First-principles data

Hf5In (Cmmm) by r²SCAN -> cell volume V (12 atoms) 262.4 Å³
GaP2SrTl (C2/m) by GGA-PBEsol (remark: doubtful: it relaxed to a cell whose proportions differ from the given one's by over 8%) -> unit cell volume 487.2 Å³, number of formula units Z 4, volume per atom 24.36 Å³
PbC4O4 (I4/mcm) by r2SCAN+rVV10 -> cell volume 447.8 Å³, number of atoms in the cell 36
AgCuHgS4Sn (I-4) by r2SCAN+rVV10 -> conventional cell volume (16 atoms) 361.4 Å³, volume per atom 22.59 Å³